SrZn2N2 in P-3m1 by DFT (r2SCAN) => crystallographic density Dx 6.10 g/cm³, formation energy ΔEcp relative to the most competing phases -5 meV/atom, E_coh 3.29 eV atom⁻¹